Q: What does DFT (PBEsol) give for GaNi3 [Fm-3m]?
A: The cell volume is 176.3 Å³ and the number of formula units Z is 4.

Q: What does DFT (PBEsol) give for Ni3Co3Fe2 [P4mm]?
A: The cell volume is 84.58 Å³ and the number of formula units Z is 1.